CuSn [P6/mmm, hexagonal] was studied in SOGGA, where its minimum optical phonon frequency ω_min at the Γ point (imaginary modes negative) equals 28.38 cm^-1.
Within LDA, AlNaS4Zn2 [I-42m, tetragonal] is found to have a theoretical direct gap Eg,dir of 2.188 eV.